DFT results

Task: estimate the r²SCAN result for TiMn4Ga (C2/m).
Answer: bulk modulus 87 GPa

Task: estimate the r²SCAN result for LiMgPdSn (F-43m).
Answer: states at the Fermi level per eV per atom of its element (Pd 4d) 0.18, states at the Fermi level per eV per atom of its element (Sn 5s) 0.038 and states at the Fermi level per eV per atom of its element (Sn 5p) 0.61

Task: estimate the TM result for Au8Cu6InGa (Cmmm).
Answer: density of states within about 0.4 eV of the Fermi level 0.307 states/eV per atom

Q: What does r2SCAN+U give for GaAlCrF6 (C2)?
A: The electrons per atom (filled shells, Cr 3d) is 4.3, the band centre from the valence band top (filled shells, Cr 3d) is -1.53 eV, the electrons per atom (filled shells, F 2p) is 5.7 and the band centre from the valence band top (filled shells, F 2p) is -6.04 eV.

Q: What does r²SCAN give for zircon-type ZrSiO4?
A: The lattice thermal conductivity along a at 300 K by the Boltzmann equation in r2SCAN is 20.21 W/(m K), the lattice thermal conductivity along b at 300 K by the Boltzmann equation in r2SCAN is 20.21 W/(m K), the lattice thermal conductivity along c at 300 K by the Boltzmann equation in r2SCAN is 24.16 W/(m K), the free path beyond which half of the heat is carried at 300 K by the Boltzmann equation in r2SCAN is 54.8 nm, the mean lattice thermal conductivity with one isotope of each element at 300 K by the Boltzmann equation in r2SCAN is 21.94 W/(m K) and the share of the heat-carrying phonons' scattering that is by four-phonon collisions at 300 K by the Boltzmann equation in r2SCAN is 4.0 %.
Measurements on it find a thermal conductivity of 0.0401 W/(cm K), or 4.01 W/(m K) (zircon, single crystal, in the basal plane, 318.7 K, natural crystal with some impurity) and a thermal conductivity of 4.05 W/(m K) (zircon, single crystal, along c, 311 K, natural mineral, high vacuum apparatus).

Task: estimate the GGA-PBEsol result for WNbMo3 (R3m).
Answer: bulk modulus 270 GPa

Task: estimate the PET-MAD-S 1.6 (machine-learned potential) result for CdHgZn6S8 (P3m1).
Answer: lowest optical phonon at the zone centre (negative if imaginary) 18.15 cm⁻¹, mean lattice thermal conductivity at 300 K 3.305 W/(m K), lattice thermal conductivity across the c axis at 300 K 4.355 W/(m K), lattice thermal conductivity along the c axis at 300 K 1.205 W/(m K) and mean lattice thermal conductivity at 300 K with a single isotope of each element 3.438 W/(m K)

Task: estimate the r²SCAN result for CsBa2Nb3O10 (P4/mmm).
Answer: density 5.63 g/cm³, energy above competing phases -9 meV/atom and cohesive energy 6.33 eV/atom

Q: What does r2SCAN+U give for SrCo2SbF8 (P-1)?
A: The field gradient Vzz (Sr) is -1.97 ×10²¹ V/m², the field gradient's asymmetry (Sr) is 0.21, the quadrupole coupling size (Sr) is 14.5 MHz, the highest NQR line (Sr) is 2.41 MHz, the field gradient Vzz (Co) is -3.78 ×10²¹ V/m² and the field gradient's asymmetry (Co) is 0.89.

Q: What does r2SCAN+rVV10 with HSE06 band edges give for Pt vacancy in 1T-PtS2 (P-3m1) (in the growth that favours it most) (remark: further charges may be stable)?
A: The formation energy with Fermi level at valence band top (charge +2) is 2.78 eV, the formation energy with Fermi level at valence band top (charge +1) is 3.19 eV, the formation energy with Fermi level at valence band top (charge 0) is 2.87 eV, the formation energy with Fermi level at valence band top (charge -1) is 3.76 eV, the formation energy with Fermi level at valence band top (charge -2) is 4.61 eV and the formation energy with Fermi level at valence band top (charge -3) is 5.84 eV.

Q: What does HSE06+SOC give for positive charge carriers (holes) in pyrite-type PdN2?
A: The Seebeck coefficient at 600 K (doping 1e+18 per cm³) is 8 μV/K, the Seebeck coefficient at 600 K (doping 1e+19 per cm³) is 34 μV/K, the Seebeck coefficient at 600 K (doping 1e+20 per cm³) is 188 μV/K and the Seebeck coefficient at 600 K (doping 1e+21 per cm³) is 133 μV/K.

Q: What does r²SCAN give for Ba2Sr8Mg (C2/m)?
A: The field gradient Vzz (Ba) is -3.85 ×10²¹ V/m², the field gradient's asymmetry (Ba) is 0.13, the quadrupole coupling size (Ba) is 22.0 MHz, the highest NQR line (Ba) is 11.0 MHz, the field gradient Vzz (Mg) is -0.36 ×10²¹ V/m² and the field gradient's asymmetry (Mg) is 0.75.

Task: estimate the HSE result for CsRbH2Te2 (P21/m) (2 + 2 superlattice).
Answer: formation energy -0.6 eV per atom

Q: What does r²SCAN give for ThBC (P4122)?
A: The quadrupole coupling size (B) is 2.13 MHz, the highest NQR line (B) is 1.07 MHz, the field gradient Vzz (C) is -1.60 ×10²¹ V/m² and the field gradient's asymmetry (C) is 0.38.

Task: estimate the r2SCAN+rVV10 result for Ag2AuSiTe4 (I-42m).
Answer: plasma frequency 2.65 eV, rms Fermi velocity 3.48 ×10⁵ m/s, resistivity times mean free path 26.6 ×10⁻¹⁶ Ω m², lowest plasma frequency 2.54 eV, highest plasma frequency 2.70 eV and resistivity times mean free path along best axis 24.5 ×10⁻¹⁶ Ω m²

Task: estimate the r2SCAN+rVV10 shifted to the HSE06 gap result for BiMo2O7(O3) (P21/m).
Answer: refractive index at long wavelengths 2.11, electronic permittivity 4.44, refractive index at 589 nm 2.18, birefringence at long wavelengths 0.171, birefringence at 589 nm 0.205 and Abbe number 22

Task: estimate the r²SCAN result for NiCd (Fd-3m).
Answer: shear modulus 42.3 GPa, Young's modulus 112 GPa, Poisson ratio 0.32, density 9.33 g/cm³, hydrostatic bulk modulus 106 GPa and universal anisotropy index 0.08

Q: What does r2SCAN+SOC give for positive charge carriers (holes) in As2S3 (C2/m) (remark: The undoped crystal's own electrons and holes change the coefficient by 10 μV/K or more up to 10¹⁹ per cm³ at 900 K, and the second set's often at heavier doping and lower temperature too. Those values hang on the gap, and on giving electrons and holes the same relaxation time. r2SCAN usually makes a gap too narrow)?
A: The highest power factor over relaxation time (300 K) is 20 ×10¹⁰ W/(m K² s), the highest power factor over relaxation time (600 K) is 35 ×10¹⁰ W/(m K² s) and the highest power factor over relaxation time (900 K) is 46 ×10¹⁰ W/(m K² s).

Task: estimate the r²SCAN result for Cu3VSe4 (P-43m) (at 600 K).
Answer: median free path (heat carriers) 54 nm, median speed (heat carriers) 1.8 km/s and median lifetime (heat carriers) 24 ps

Q: What does r²SCAN give for ZrVCo4 (F-43m)?
A: The permittivity at 633 nm (ε1) is -4.5 and the permittivity at 633 nm (ε2) is 25.

Q: What does r2SCAN+rVV10 give for the Pb(111)/YF3(010) interface (remark: this method failed a lab check: a work of adhesion's change between two substrates)?
A: The work of separation is 0.270 J/m², the work of adhesion (at most twice the metal's surface energy) is 0.273 J/m² and the contact angle is 114 degrees.

Q: What does r²SCAN give for Ca2AgGe2 (P4/mbm)?
A: The volume is 23 Å³ per atom.

Q: What does r2SCAN+rVV10 give for La3Se5 (P63/mcm)?
A: The colour CIELAB (L*) is 58, the colour CIELAB (a*) is -1, the colour CIELAB (b*) is -8 and the colour CIELAB (C*) is 9.

Q: What does r2SCAN+rVV10 give for Fm-3m Pd(110) on Cmce LaOS(110)?
A: The shortest distance across is 2.24 Å and the interface dipole is 1.49 eV.